DFT results

Within DFT (r2SCAN), AgNaO (P4/mmm) is found to have a unit-cell volume of 45.97 Å³, a number of formula units Z of 1 and a volume per atom of 15.32 Å³.